Simulation summary

At the r2SCAN+U+rVV10 level, VNa3K3I8 [R-3m] shows an electric field gradient Vzz at K of -0.98 ×10²¹ V/m², a η of the EFG at K of 0.47, a magnitude of the K quadrupole coupling constant of 1.43 MHz, a highest pure quadrupole resonance frequency of potassium of 0.740 MHz, an electric field gradient Vzz at Na of 0.21 ×10²¹ V/m² and a η of the EFG at Na of 0.46.

According to r²SCAN, yttrium oxyfluoride [P21/c] has an electric field gradient Vzz at Y of 3.53 ×10²¹ V/m², a η of the EFG at Y of 0.92, an electric field gradient Vzz at O of 0.81 ×10²¹ V/m², a η of the EFG at O of 0.10, a magnitude of the O quadrupole coupling constant of 0.504 MHz and a highest pure quadrupole resonance frequency of oxygen of 0.151 MHz.

According to r2SCAN+rVV10, Ba6Te5S [C2/m] has an electric field gradient Vzz at S of 0.107 ×10²¹ V/m², a η of the EFG at S of 0.02, a magnitude of the S quadrupole coupling constant of 0.180 MHz and a highest pure quadrupole resonance frequency of sulfur of 0.090 MHz.

At the r²SCAN level, AuAg2Sc3 [P4/mmm] shows an electric field gradient Vzz at Ag of 1.09 ×10²¹ V/m² and a η of the EFG at Ag of 0.00.

At the r2SCAN+U level, PdNiMgO4 [Imma] shows an electric field gradient Vzz at Mg of 0.92 ×10²¹ V/m², a η of the EFG at Mg of 0.95, a magnitude of the Mg quadrupole coupling constant of 4.42 MHz, a highest pure quadrupole resonance frequency of magnesium of 1.18 MHz, an electric field gradient Vzz at Ni of 6.39 ×10²¹ V/m² and a η of the EFG at Ni of 0.10.

At the r²SCAN level, Al3Au6Y2 [R-3c] shows an electric field gradient Vzz at Y of 3.91 ×10²¹ V/m², a η of the EFG at Y of 0.00, an electric field gradient Vzz at Al of 1.82 ×10²¹ V/m², a η of the EFG at Al of 0.74, a magnitude of the Al quadrupole coupling constant of 6.44 MHz and a highest pure quadrupole resonance frequency of aluminum of 1.78 MHz.

At the r²SCAN level, GaCa4P [P4/mmm] shows an electric field gradient Vzz at Ca of -1.50 ×10²¹ V/m², a η of the EFG at Ca of 0.41, a magnitude of the Ca quadrupole coupling constant of 1.48 MHz, a highest pure quadrupole resonance frequency of calcium of 0.312 MHz, an electric field gradient Vzz at Ga of 3.79 ×10²¹ V/m² and a η of the EFG at Ga of 0.00.

At the r²SCAN level, Zr5Ir2Bi2 [Cmce] shows an electric field gradient Vzz at Bi of 18.0 ×10²¹ V/m², a η of the EFG at Bi of 0.69, a magnitude of the Bi quadrupole coupling constant of 183 MHz and a highest pure quadrupole resonance frequency of bismuth of 29.4 MHz.

At the r²SCAN level, RuLa3Ge2 [Pnma] shows an electric field gradient Vzz at Ru of 17.4 ×10²¹ V/m², a η of the EFG at Ru of 0.29, a magnitude of the Ru quadrupole coupling constant of 193 MHz and a highest pure quadrupole resonance frequency of ruthenium of 57.0 MHz.

According to r2SCAN+rVV10, K2AgRhBr6 [P-3m1] has an electric field gradient Vzz at K of 0.63 ×10²¹ V/m², a η of the EFG at K of 0.00, a magnitude of the K quadrupole coupling constant of 0.917 MHz, a highest pure quadrupole resonance frequency of potassium of 0.459 MHz, an electric field gradient Vzz at Ag of -1.99 ×10²¹ V/m² and a η of the EFG at Ag of 0.00.

According to r2SCAN+rVV10, β-SnS [Cmcm] has an electric field gradient Vzz at Sn of -16.8 ×10²¹ V/m², a η of the EFG at Sn of 0.08, an electric field gradient Vzz at S of 0.063 ×10²¹ V/m², a η of the EFG at S of 0.90, a magnitude of the S quadrupole coupling constant of 0.105 MHz and a highest pure quadrupole resonance frequency of sulfur of 0.059 MHz.

According to r²SCAN, WRu2P [P4/mmm] has an electric field gradient Vzz at P of -0.83 ×10²¹ V/m² and a η of the EFG at P of 0.00.

According to r²SCAN, Sr2Ag2In [P4/mbm] has an electric field gradient Vzz at In of 6.71 ×10²¹ V/m², a η of the EFG at In of 0.00, a magnitude of the In quadrupole coupling constant of 125 MHz and a highest pure quadrupole resonance frequency of indium of 20.9 MHz.

According to r2SCAN+U, Ta10CoBa4O30 [Imm2] has an electric field gradient Vzz at Co of -3.53 ×10²¹ V/m², a η of the EFG at Co of 0.14, a magnitude of the Co quadrupole coupling constant of 35.8 MHz and a highest pure quadrupole resonance frequency of cobalt of 7.66 MHz.

According to r²SCAN, K5IO6 [C2/m] has an electric field gradient Vzz at I of -1.46 ×10²¹ V/m², a η of the EFG at I of 0.20, a magnitude of the I quadrupole coupling constant of 24.3 MHz and a highest pure quadrupole resonance frequency of iodine of 7.25 MHz.

According to r2SCAN+rVV10, potassium tin tribromide [Cmcm] has an electric field gradient Vzz at K of 0.29 ×10²¹ V/m², a η of the EFG at K of 0.62, a magnitude of the K quadrupole coupling constant of 0.426 MHz, a highest pure quadrupole resonance frequency of potassium of 0.226 MHz, an electric field gradient Vzz at Sn of -2.15 ×10²¹ V/m² and a η of the EFG at Sn of 0.59.